Computed values

Q: What does r2SCAN+U+rVV10 give for LiCrF6 (R-3, no. 148)?
A: The volume of the unit cell (hexagonal axes) is 263.8 Å³ and the number of formula units Z is 3.

Q: What does PBEsol give for zinc blende tantalum(IV) carbide?
A: The volume of the unit cell is 110.3 Å³ and the number of atoms in the cell is 8.

Task: estimate the MACE-MPA-0 (machine-learned potential) result for HfMoGe (Pnma, no. 62).
Answer: volume of the unit cell (Z = 4) 204.7 Å³

Task: estimate the WC result for YZrGe (P4/nmm, no. 129).
Answer: volume of the unit cell (Z = 2) 134.3 Å³